Computed values

[r2SCAN+rVV10] Cs2OHBr (space group #11): average Bader volume per Cs atom = 38.6 Å3, average Bader volume per O atom = 20.4 Å3, average Bader volume per H atom = 4.4 Å3, average Bader volume per Br atom = 44.9 Å3
[r2SCAN] CaH4As2O8 (space group P-1): average Bader volume per Ca atom = 12.1 Å3, average Bader volume per H atom = 1.5 Å3, average Bader volume per As atom = 7.8 Å3, average Bader volume per O atom = 16.2 Å3
[r2SCAN+rVV10] Ba2GeTe2F2 (space group #115): average Bader volume per Ba atom = 25.9 Å3, average Bader volume per Ge atom = 25.7 Å3, average Bader volume per Te atom = 46.9 Å3, average Bader volume per F atom = 15.1 Å3
[r2SCAN+rVV10] C16H18Cu3N2O18P4 (space group P-1): average Bader volume per N atom = 14.3 Å3, average Bader volume per H atom = 4.3 Å3, average Bader volume per Cu atom = 11.7 Å3, average Bader volume per C atom = 9.0 Å3, average Bader volume per P atom = 3.5 Å3, average Bader volume per O atom = 15.9 Å3
[r2SCAN] Co8TaHf2Sc (space group #160): average Bader volume per Sc atom = 9.9 Å3, average Bader volume per Hf atom = 13.5 Å3, average Bader volume per Ta atom = 15.9 Å3, average Bader volume per Co atom = 13.5 Å3
[r2SCAN+rVV10] MnSbSe4 (space group #12): average Bader volume per Mn atom = 10.5 Å3, average Bader volume per Sb atom = 19.1 Å3, average Bader volume per Se atom = 28.5 Å3
[r2SCAN] HfEr2S5 (space group #62): average Bader volume per Er atom = 14.5 Å3, average Bader volume per Hf atom = 12.1 Å3, average Bader volume per S atom = 23.5 Å3
[r2SCAN] Ba2OsO6H (space group #8): average Bader volume per Ba atom = 23.1 Å3, average Bader volume per Os atom = 9.5 Å3, average Bader volume per O atom = 14.5 Å3, average Bader volume per H atom = 2.5 Å3